First-principles data

| Formula | Symmetry | Case | Functional | Remark | Energy of formation [eV] |
|---|---|---|---|---|---|
| Cu3AsS4 | #121 | neutral missing As atom (V_As), As-rich | r²SCAN | - | 2.4 |
| Ti3Mo2Al2C3 | R3m | neutral Al vacancy (next to 6 Al and 6 Ti), 40-atom cell, from the pure elements | PBEsol | - | 3.2 |
| Hf4Zr3N7 | #12 | neutral missing N atom (V_N) (site 4 of 4), 42-atom cell, from the pure elements | r²SCAN | doubtful | 3.6 |
| HfMoGa6 | #123 | neutral Hf-on-Ga antisite defect (Hf_Ga) (next to 8 Ga and 4 Hf), 32-atom cell, from the pure elements | PET-MAD-S 1.6 (machine-learned potential) | - | 1.2 |
| Cd8Se5Te3 | Pm | neutral Cd vacancy (site 4 of 8), 32-atom cell, from the pure elements | PBEsol | - | 2.7 |
| Ga5Al3As4Sb4 | #8 | neutral missing Al atom (V_Al) (site 3 of 3), 32-atom cell, from the pure elements | MACE-MPA-0+D3(BJ) (machine-learned potential) | - | 2.2 |
| FeAs2O | #26 | neutral missing As atom (V_As) (4-fold site), 32-atom cell, from the pure elements | SOGGA | doubtful: it includes the strain energy of another functional's geometry | 0.9 |
| ordered Mg0.2Cd0.8S | #119 | neutral missing S atom (V_S) (site 2 of 3), 30-atom cell, from the pure elements | HSE06 | doubtful: it includes the strain energy of another functional's geometry | 2.7 |